Calculated properties

[HSEsol] Cu2Hf (space group P6/mmm, hexagonal), +2.25% (0001) biaxial strain, out-of-plane dimension fixed (remark: doubtful): total energy per atom referenced to zero strain = 16.08 meV atom⁻¹
[PBEsol] Al2In3Sb3As2 (space group Cm, monoclinic), (001) plane strained biaxially by -1%: total energy per atom referenced to zero strain = 1.633 meV atom⁻¹, mean in-plane stress σ∥ (positive = tensile) = -0.887 GPa
[MEAM (force field)] Cu2Ni (space group P-3m1, trigonal), uniaxially strained by +2.25% along [11-20], zero transverse strain: total energy per atom referenced to zero strain = 4.413 meV atom⁻¹, longitudinal stress in uniaxial tension (+) or compression (−) = 5.244 GPa
[r2SCAN] AgCs2Cl7 (space group I4/mmm, tetragonal), [001] axis strained uniaxially by +1.6%: total energy per atom referenced to zero strain = 0.858 meV atom⁻¹, longitudinal stress in uniaxial tension (+) or compression (−) = 0.530 GPa